According to r2SCAN, KAsF4 (C2) has a unit cell volume (12 atoms) of 204.3 Å³.
According to r2SCAN, Ba2In2O5 (Pbam) has a unit cell volume of 294.5 Å³ and a number of formula units Z of 2.
At the OFR2 level, ordered Hf0.25Zr0.75WN (I4mm) shows a unit cell volume (24 atoms) of 319.5 Å³.
According to optB88-vdW, ZrTeS4 (P2/m) has a unit cell volume of 143.0 Å³, a number of atoms in the cell of 6 and a volume per atom of 23.83 Å³.
At the HSEsol level, AlAsTe3 (R3m) shows a unit cell volume (hexagonal axes, 15 atoms) of 404.8 Å³.
At the r2SCAN level, Pb2Sb2O7 (C2/m) shows a unit cell volume (22 atoms) of 404.0 Å³.
According to r2SCAN, Nb2AlSb3 (P-4m2) has a unit cell volume of 122.9 Å³ and a number of formula units Z of 1.
According to vdW-DF2, B2 IrAl (Pm-3m) has a unit cell volume of 29.10 Å³, a number of atoms in the cell of 2 and a volume per atom of 14.55 Å³.